DFT results

RPBE run on Tb2Ir3Ga (R-3m), (01-12) facet, slab: large finished: ΔE_ads(CO) at the RPBE level = -2.46 eV